Calculated properties

Q: What does Boltzmann equation in PET-MAD, on a structure that the potential relaxed and DFT didn't, with Hg's mass set to 134 give for LiHg2InTe4 in #82 (temperature: 300, mass of: Hg, mass: 134.0)?
A: The mean lattice thermal conductivity at 300 K by the Boltzmann equation in a learned potential, with one element's mass changed is 1.32 W/(m K), the lattice thermal conductivity in its best direction at 300 K by the Boltzmann equation in a learned potential, with one element's mass changed is 1.35 W/(m K), the lattice thermal conductivity in its worst direction at 300 K by the Boltzmann equation in a learned potential, with one element's mass changed is 1.26 W/(m K), the ratio of the best direction's lattice thermal conductivity to the worst's at 300 K by the Boltzmann equation in a learned potential, with one element's mass changed is 1.07, the mean lattice thermal conductivity with one isotope of each element at 300 K by the Boltzmann equation in a learned potential, with one element's mass changed is 1.32 W/(m K) and the mean width of the phonons, as a share of their frequency, at 300 K by the Boltzmann equation in a learned potential, with one element's mass changed is 3.95 %.